{"formula": "trigonal lanthanum oxide (0001)/monoclinic Bi₂In₄S₉ (101) heterojunction", "xc": "r2SCAN+rVV10 with HSE06 band edges", "valence-band edge of the film above that of the substrate [eV]": -0.33, "conduction-band edge of the film above that of the substrate [eV]": 2.64}
{"formula": "C4 N5 Rb1", "sg": "No. 14", "case": "point defect O_N, Wyckoff position 4e at (0.43, 0.22, 0.77)", "xc": "DFT-HSE06", "(+/0) defect level above the top of the valence band [eV]": 2.54, "(+/0) defect level below the bottom of the conduction band [eV]": 2.45, "(0/-) defect level above the top of the valence band [eV]": 3.69, "(0/-) defect level below the bottom of the conduction band [eV]": 1.30}